Formula; Space group; Method; Electron complexity factor (HSE06); me* (HSE06, lightest direction) [m₀]; Largest principal electron effective mass (HSE06) [m₀]; Smallest HSE06 direct gap between the first and second conduction bands near the band edge [eV]; Assured Fermi surface complexity factor for electrons from HSE06; Assured electron DOS mass mde calculated with the HSE06 hybrid functional [m₀]
orthorhombic SrZnO₂; #62; HSE06; 1; 0.32; 0.39; 1.37; 1; 0.35
monoclinic Be₂Si₂AsP₃; #5; HSE06; 1; 0.25; 0.54; 0.22; 1; 0.38